First-principles data

A Cl dopant on an O site (ClO) in Na2PdO2 in No. 71 was studied in HSE, where its transition level above valence band (+1/0) equals 2.14 eV and its transition level below conduction band (+1/0) equals 0.97 eV.